| Formula | Space group | Method | Result |
|---|---|---|---|
| CuSrSF | P4/nmm | MS2 | cell volume V 133.0 Å³; number of atoms in the cell 8; volume per atom 16.62 Å³ |
| Li2CaNH | P3m1 | r²SCAN | volume of the conventional unit cell 62.35 Å³; number of formula units Z 1 |
| Mg2O | P21/m | r²SCAN | cell volume V (48 atoms) 650.4 Å³ |
| InSc₄N₅ | I4/mmm | r²SCAN | unit-cell volume 232.9 Å³; number of formula units Z 2 |
| cubic perovskite FeLaO₃ | - | PET-OMat-S (machine-learned potential) | volume of the unit cell 61.76 Å³; number of atoms in the cell 5; volume per atom 12.35 Å³ |
| MgCdTeSe | R3m | r²SCAN+rVV10 | cell volume (hexagonal axes) 364.6 Å³; number of formula units Z 3 |
| KBOS | Cmc2₁ | r²SCAN+rVV10 | cell volume V (16 atoms) 318.9 Å³; volume per atom 19.93 Å³ |
| NiCoGe₂ | Pmc2₁ | DFT-LDA | unit cell volume 100.4 Å³; number of formula units Z 2; volume per atom 12.55 Å³ |
| Be₂Ir₂Sr | I4/mmm | GGA-PBE | conventional cell volume (10 atoms) 178.2 Å³ |
| 1T-SnSe₂ | P3̄m1 | vdW-DF-cx | cell volume V 77.07 Å³; number of formula units Z 1 |
| SnLi₃ | P3m1 | r²SCAN | unit cell volume (12 atoms) 213.6 Å³ |
| LaYSc2O6 | R3 | RPBE | unit cell volume (hexagonal axes, 30 atoms) 455.7 Å³; volume per atom 15.19 Å³ |
| WRh | Pmma | r²SCAN | unit cell volume (Z = 2) 58.48 Å³ |
| Ag8SO3 | F-43m | SevenNet-l3i5 (machine-learned potential) | cell volume (48 atoms) 1009 Å³; volume per atom 21.03 Å³ |
| AgGaSSe | I212121 | r²SCAN+SOC | unit cell volume 369.2 Å³; number of atoms in the cell 16 |
| GaLiS₂ | I4̄2d | HISS+SOC | volume of the conventional unit cell 315.4 Å³; number of atoms in the cell 16 |
| InAlGaBP₄ | Pm | DFT-LDA | unit-cell volume 149.4 Å³; number of atoms in the cell 8; volume per atom 18.68 Å³ |
| delafossite AgInO2 | R-3m | HSE | unit cell volume (hexagonal axes) 178.3 Å³; number of formula units Z 3 |
| C₇H₈N₂O | P2₁ | r²SCAN+rVV10 | cell volume 321.5 Å³; number of formula units Z 2; volume per atom 8.930 Å³ |
| Te₄O₁₁F₂ | C2 | r²SCAN | cell volume 775.9 Å³; number of atoms in the cell 68; volume per atom 11.41 Å³ |
| V₂CrNaO₇ | P2/c | PBE+U | cell volume (22 atoms) 283.6 Å³ |
| TiCuTeO₆ | C2/c | r²SCAN | unit-cell volume (36 atoms) 407.9 Å³; volume per atom 11.33 Å³ |
| FeBiBa₂S₅ | Pnma | AM05 | unit cell volume (36 atoms) 930.6 Å³; volume per atom 25.85 Å³ |
| VCoO₃ | Cmcm | r²SCAN | unit-cell volume (Z = 4) 277.2 Å³ |